DFT results

DFT (r2SCAN) gives the (20-1) surface of SrRuO3 (Cm) (ending in Sr over O, from the bulk band edges) a surface IP of 2.49 eV.
r2SCAN+U predicts that MgNi$_2$IrO$_6$ (R3) has a V$_{zz}$ at the Mg nucleus of 0.56 ×10²¹ V/m², an asymmetry parameter of the electric field gradient at Mg of 0.00, a magnitude of the Mg quadrupole coupling constant of 2.68 MHz and a highest-frequency Mg NQR line of 0.805 MHz.
r2SCAN with HSE06's shift gives amorphous Ge33S47Se20 (remark: a learned potential made the glass) an optical constant n at 1550 nm of 2.133.
DFT (r2SCAN) gives WCrRhIr (Pmmm) (remark: metallic, and in good metals electrons carry most of the heat) a K/G of 1.69, a speed of sound (longitudinal) of 5.68 km/s, a sound velocity v$_T$ (shear mode) of 3.27 km/s, an average sound velocity of 3.63 km/s, a characteristic Debye temperature Θ of 449 K and a minimum lattice thermal conductivity κ$_{min}$ of 1.2 W m-1 K-1.